First-principles data

r2SCAN+rVV10 run on Bi12Pt4Ca (Im-3) finished: energy of formation = -0.25 eV per atom
PBEsol run on Ir3Nb (P63/mmc) finished: energy of formation = -0.63 eV per atom
r2SCAN+rVV10 run on SnSrS2 (P4/mmm) finished: energy of formation = -1.46 eV per atom
r2SCAN+rVV10 run on RbFrH2Cl4 (I422) finished: energy of formation = -1.48 eV per atom
r2SCAN+rVV10 run on Sm5Sr16K3As2S22 (Cm) finished: energy of formation = -2.33 eV per atom
r2SCAN run on Hf2ZrGe (Cmcm) finished: energy of formation = -0.52 eV per atom
RPA@r2SCAN run on SnRh2Cd (Fm-3m) finished: energy of formation = -0.43 eV per atom
r2SCAN run on NiLaP2 (Pnma) finished: energy of formation = -1.10 eV per atom
OFR2 run on ordered Cs2MgPbAs1.5P0.5 (Fmm2) (remark: doubtful: it includes the strain energy of another functional's geometry) finished: energy of formation = -0.45 eV per atom
PET-OMat-S (machine-learned potential) run on TaNb2SiC4 (P3m1) finished: energy of formation = 0.09 eV per atom
HSE06 run on PtAg2 (P-3m1) (remark: doubtful: it includes the strain energy of another functional's geometry) finished: energy of formation = -0.07 eV per atom
PBEsol run on Pd6TiSc (P4/mmm) finished: energy of formation = -0.78 eV per atom